Compound & Symmetry & System & Method & Result \\
\hline
low clinoenstatite MgSiO$_3$ & - & point defect P$_\text{Si}$, crystallographic site 4e, x/a = 0.05, y/b = 0.16, z/c = 0.82 & r2SCAN with HSE06 band edges & zero phonon line (hole capture at charge -1) 4.40 eV; relaxation energy (hole capture at charge -1) 1.93 eV; mean phonon energy (hole capture at charge -1) 66 meV; lower bound on the Huang Rhys factor (hole capture at charge -1) 29.1; classical barrier to nonradiative capture (hole capture at charge -1) 0.79 eV; emission peak if radiative (hole capture at charge -1) 2.47 eV \\
PtNiSr & P6$_3$/mmc & - & r2SCAN & theoretical band gap 0.0 eV \\